First-principles data

PET-OMat-S (machine-learned potential) gives ScFe$_2$ in Fd$\bar{3}$m a unit cell volume (24 atoms) of 336.5 Å³.

r²SCAN predicts that HfMn2Pt9 in P4/mmm has a volume of the conventional unit cell of 184.2 Å³ and a number of formula units Z of 1.

r²SCAN predicts that Y$_4$InN$_5$ in I4/m has a cell volume V (Z = 2) of 286.0 Å³.

r²SCAN predicts that La5Co2Ag2 in Cmce has a volume of the unit cell (Z = 4) of 956.5 Å³.

PBEsol predicts that rock-salt SrSe in Fm-3m has a conventional cell volume (Z = 4) of 239.0 Å³.

HISS predicts that MnFeNi4Ga2 in P4/mmm (remark: doubtful: it relaxed to a cell whose proportions differ from the given one's by over 8%) has a volume of the unit cell (8 atoms) of 97.18 Å³ and a volume per atom of 12.15 Å³.

PET-OMAD-S (machine-learned potential) gives chalcopyrite copper indium sulfide in I$\bar{4}$2d a unit cell volume of 332.3 Å³ and a number of formula units Z of 4.

r²SCAN gives Rh5Ge3 in Pbam a volume of the unit cell (Z = 2) of 227.2 Å³.

SevenNet-0 (machine-learned potential) predicts that Ni3Cu in R-3m has a volume of the conventional unit cell (hexagonal axes) of 132.2 Å³, a number of atoms in the cell of 12 and a volume per atom of 11.02 Å³.

r²SCAN predicts that magnesium orthotellurate in R$\bar{3}$ has a cell volume V (hexagonal axes) of 657.0 Å³ and a number of atoms in the cell of 60.

HSE06 predicts that Pd$_2$NiGa in P4/mmm has a cell volume V (4 atoms) of 55.23 Å³ and a volume per atom of 13.81 Å³.

r2SCAN+rVV10 predicts that AsTeO$_4$Br in P2$_1$/m has a conventional cell volume (Z = 2) of 245.3 Å³ and a volume per atom of 17.52 Å³.

LDA predicts that Ga2TaNbO8 in I-4m2 has a cell volume of 259.5 Å³ and a number of atoms in the cell of 24.

RPBE gives Ba$_4$Ru$_3$O$_{10}$ in Cmce a unit cell volume (Z = 4) of 1061 Å³.

r²SCAN gives Pt4Mg3Al in I4/mmm a unit-cell volume of 241.9 Å³ and a number of atoms in the cell of 16.

r2SCAN+rVV10 predicts that CdSiSb2 in I-42d has a unit cell volume (16 atoms) of 478.4 Å³.

PBEsol gives lithium indium telluride in R$\bar{3}$m a unit-cell volume (hexagonal axes) of 315.0 Å³, a number of formula units Z of 3 and a volume per atom of 26.25 Å³.

r2SCAN+SOC gives PdCuS$_2$ in Pmna a volume of the conventional unit cell (8 atoms) of 146.8 Å³.

PBEsol gives YSc$_3$Ag$_6$ in Amm2 a unit cell volume (Z = 2) of 387.2 Å³ and a volume per atom of 19.36 Å³.

PBEsol gives Cs$_2$ZnSn$_3$Se$_8$ in P2$_1$2$_1$2$_1$ a cell volume V (Z = 4) of 1794 Å³.

r2SCAN+rVV10 gives Cs$_2$RbKCl$_4$ in P4/mmm a unit cell volume of 250.6 Å³ and a number of formula units Z of 1.

r2SCAN+rVV10 gives ZrAgInSn in Pmmm a volume of the conventional unit cell (4 atoms) of 82.68 Å³.

PET-OMat-S (machine-learned potential) predicts that CoCu in Pmma has a volume of the conventional unit cell of 45.58 Å³ and a number of formula units Z of 2.

PET-MAD-S 1.6 (machine-learned potential) predicts that silver aluminum sulfide in Pm has a unit-cell volume (16 atoms) of 313.9 Å³.

r2SCAN+SOC gives Ta$_2$NbC$_2$ in C2/c a unit cell volume (Z = 4) of 258.7 Å³.

HSE06 gives CdZnHg$_2$STe$_3$ in Amm2 a unit-cell volume of 499.0 Å³ and a number of formula units Z of 2.

r²SCAN gives Na$_2$SrMnP$_2$O$_8$ in P$\bar{3}$m1 a volume of the conventional unit cell (14 atoms) of 168.7 Å³ and a volume per atom of 12.05 Å³.

LDA predicts that InGa$_2$P$_3$ in Cc has a cell volume of 507.9 Å³, a number of atoms in the cell of 24 and a volume per atom of 21.16 Å³.

LDA gives CsNaMg$_2$Sb$_2$ in P4mm a unit-cell volume of 192.4 Å³, a number of formula units Z of 1 and a volume per atom of 32.07 Å³.

LDA predicts that GeSiO$_4$ in P$\bar{4}$2$_1$m has a unit cell volume of 101.8 Å³ and a number of atoms in the cell of 12.

CHGNet 0.3.0 (machine-learned potential) gives WC-type niobium nitride a cell volume V (2 atoms) of 22.23 Å³ and a volume per atom of 11.12 Å³.

PET-OMat-S (machine-learned potential) predicts that Sn$_3$S$_2$Se in I4/mmm has a unit cell volume (12 atoms) of 311.0 Å³.